Calculated properties

formula; space group; system; theory; remark; result
Cd6TeS4Se; Cm; -; r2SCAN; -; ε(0) 9.6
YMgTl; P-62m; (10-10) surface, terminated by Tl over Y and, on the other side, terminated by Mg over YMgTl; r2SCAN; -; "average surface energy of the two slab faces 1.18 J/m2; average isotropic surface stress (positive = tensile) 0.7 N/m"
RbAu(SO4)2; P-1; p-type conduction; r2SCAN+SOC; -; "absolute Seebeck coefficient S(T = 600 K) at doping level N = 1e+18 cm⁻³ 746 μV/K; absolute Seebeck coefficient S(T = 600 K) at doping level N = 1e+19 cm⁻³ 548 μV/K; absolute Seebeck coefficient S(T = 600 K) at doping level N = 1e+20 cm⁻³ 350 μV/K; absolute Seebeck coefficient S(T = 600 K) at doping level N = 1e+21 cm⁻³ 154 μV/K"
AgHg2AlS4; I-42m; -; r2SCAN+SOC; The undoped crystal's own electrons and holes change the coefficient by 10 μV/K or more up to 10¹⁹ per cm³ at 900 K, and the second set's often at heavier doping and lower temperature too. Those values, of which some even have their sign reversed, hang on the gap, and on giving electrons and holes the same relaxation time. r2SCAN usually makes a gap too narrow. HSE06 gives these bands a gap of 1.55 eV; "intrinsic Seebeck coefficient at 600 K -548 μV/K; intrinsic Seebeck coefficient at 900 K -359 μV/K"
C20H14O2; P-1; Cl-for-O substitution; HSE06; further charges may be stable; "(+/0) charge transition level above the VBM 1.39 eV; donor ionization energy (+/0) 2.19 eV"
Al8As7P; F-43m; -; HSE06; -; volume per atom 22.6 Å³/atom
NiIr4Ga3; I4/mmm; -; r2SCAN; -; "average Bader charge of Ni 0.43 e; average Bader charge of Ir -0.78 e; average Bader charge of Ga 0.90 e"
CsBC4N4; I41/a; -; r2SCAN; -; "closest C–N contact distance 1.15 Å; closest B–C contact distance 1.59 Å; closest Cs–N contact distance 3.25 Å"
NiPtBi6; C2/m; -; r2SCAN+rVV10; -; "closest Ni–Bi contact distance 2.65 Å; closest Pt–Bi contact distance 2.75 Å"
SiSeS; Ima2; conduction electrons; HSE06+SOC; -; "absolute Seebeck coefficient S(T = 600 K) at doping level N = 1e+18 cm⁻³ -603 μV/K; absolute Seebeck coefficient S(T = 600 K) at doping level N = 1e+19 cm⁻³ -406 μV/K; absolute Seebeck coefficient S(T = 600 K) at doping level N = 1e+20 cm⁻³ -213 μV/K; absolute Seebeck coefficient S(T = 600 K) at doping level N = 1e+21 cm⁻³ -69 μV/K"
CaAg2PuCl8; P2/m; -; r2SCAN+U; -; magnetization M 0.00 μB per atom
C15H18O2; P-1; -; r2SCAN+rVV10 shifted to the HSE06 gap; -; "RI at 589 nm (vibration direction 30° from b) 1.56; refractive index n at 42° from [100] (λ = 589 nm) 1.85; refractive index at 589 nm at 20° to the c axis 1.91"
kesterite copper zinc silicon sulfide; I-4; -; r2SCAN; -; heat of formation -0.69 eV per atom
VS3; P21/m; -; r2SCAN+rVV10; -; "effective electron mass in the a direction 0.60 m0; conduction-band effective mass along b 0.98 m0; electron effective mass perpendicular to the ab plane 19 m0"
WMo3Se8; P-6m2; W 4f7/2 core level; HSE06; -; core-level-to-VBM binding energy difference 31.22 eV
C2H6N4S; P-1; -; r2SCAN; -; non-SOC r2SCAN band gap 4.79 eV